At the r²SCAN level, SrCu4Ga2 [I4/mcm, no. 140] shows a calculated band gap E_g of 0.0 eV.